DFT results

Ru6CrV5 in Cmmm, no. 65 was studied in DFT (r2SCAN), where its mean atomic volume equals 13.4 Å3/atom.
Sc3AsSe2 in Immm was studied in DFT (r2SCAN), where its mean atomic volume equals 20.5 Å3/atom.
AlInSe2 in C2/c, no. 15 was studied in WC, where its mean atomic volume equals 25.2 Å3/atom.
Within DFT (r2SCAN), NiPdSi4 in P4/mmm is found to have a mean atomic volume of 14.5 Å3/atom.
Within PET-MAD-S 1.6+D3(BJ) (machine-learned potential), SrN3I in P2_1/m, no. 11 is found to have a mean atomic volume of 20.2 Å3/atom.
PbGaZn2Li in I-4m2, no. 119 was studied in DFT (r2SCAN), where its mean atomic volume equals 21.2 Å3/atom.
Within MACE-MPA-0 (machine-learned potential), SnMgCa2N in P4/mmm, no. 123 is found to have a mean atomic volume of 21.6 Å3/atom.
Within DFT (r2SCAN), MnSrSb2 in P4/nmm, no. 129 ((001)-plane biaxial strain: +1.5%) is found to have a mean atomic volume of 28.9 Å3/atom.